DFT results

Task: estimate the r²SCAN result for CsScSn$_2$F$_8$ (space group P$\bar{1}$).
Answer: shortest Sc–F distance 2.01 Å, shortest Sn–F distance 2.01 Å and shortest Cs–F distance 2.94 Å

Task: estimate the r2SCAN+rVV10 result for C$_{10}$H$_{26}$O$_6$P$_2$Sn (space group P$\bar{1}$).
Answer: shortest H–C distance 1.09 Å, shortest H–P distance 1.40 Å, shortest C–O distance 1.44 Å, shortest P–O distance 1.50 Å and shortest Sn–C distance 2.13 Å

Q: What does r2SCAN+rVV10 give for FrHCl$_6$ (space group C2/m)?
A: The shortest H–Cl distance is 1.55 Å, the first-neighbor distance r(Cl–Cl) is 2.04 Å and the shortest Fr–Cl distance is 3.59 Å.

Q: What does r2SCAN+U+rVV10 give for Na$_2$MoBr$_6$ (space group R$\bar{3}$)?
A: The shortest Mo–Br distance is 2.57 Å and the shortest Na–Br distance is 2.91 Å.

Task: estimate the r²SCAN result for CrZnAl$_2$ (space group P4/mmm).
Answer: shortest Cr–Al distance 2.72 Å and shortest Zn–Al distance 2.72 Å

Q: What does r²SCAN give for Sm10S19 (space group P42/n)?
A: The first-neighbor distance r(S–S) is 2.15 Å and the shortest Sm–S distance is 2.82 Å.

Q: What does r²SCAN give for GeIrTe (space group P2$_1$)?
A: The shortest Ge–Ir distance is 2.44 Å and the shortest Ir–Te distance is 2.60 Å.

Q: What does r²SCAN give for Mn$_2$CoIr$_9$ (space group P4/mmm)?
A: The shortest Co–Ir distance is 2.67 Å, the first-neighbor distance r(Ir–Ir) is 2.67 Å and the shortest Mn–Ir distance is 2.69 Å.

Task: estimate the r²SCAN result for Li$_2$Nb$_3$Cl$_9$ (space group C2/m).
Answer: shortest Li–Cl distance 2.35 Å and shortest Nb–Cl distance 2.44 Å

Task: estimate the r2SCAN+U result for NaCu2MnCl6 (space group C2/c).
Answer: shortest Cu–Cl distance 2.27 Å, shortest Mn–Cl distance 2.45 Å and shortest Na–Cl distance 2.73 Å

Q: What does r²SCAN give for Y$_6$CmO$_{12}$ (space group R$\bar{3}$)?
A: The Cm–O nearest-neighbor distance is 2.09 Å and the shortest Y–O distance is 2.21 Å.

Task: estimate the r2SCAN+U result for NaLiPuBr$_6$ (space group P$\bar{3}$1c).
Answer: shortest Li–Br distance 2.75 Å, shortest Pu–Br distance 2.77 Å and shortest Na–Br distance 3.00 Å